DFT results

With SCAN+rVV10, we obtain for IrMgCsCl6 (P312) a cell volume V (9 atoms) of 263.3 Å³. Calculations on AlLiS2 (Pna21) with r2SCAN+rVV10 yield a conventional cell volume of 314.2 Å³ and a number of formula units Z of 4. With r2SCAN+rVV10, we obtain for hardystonite (ZnCa2Si2O7) a unit-cell volume (Z = 2) of 301.0 Å³. With DFT (r2SCAN), we obtain for GaPtPdTi (F-43m) a unit cell volume (Z = 4) of 240.9 Å³. With hybrid DFT (HSE06), we obtain for Ru5Sc6 (Immm) a volume of the conventional unit cell of 388.9 Å³ and a number of atoms in the cell of 22. With DFT (r2SCAN), we obtain for Zr2CrPt9 (P4/mmm) a unit cell volume (12 atoms) of 190.0 Å³ and a volume per atom of 15.83 Å³. With DFT-LDA, we obtain for Ga4C (P-43m) a volume of the conventional unit cell (5 atoms) of 76.48 Å³. Calculations on TiIn2Cl6 (Fm-3m) with DFT (PBE) yield a unit cell volume (36 atoms) of 1001 Å³ and a volume per atom of 27.80 Å³.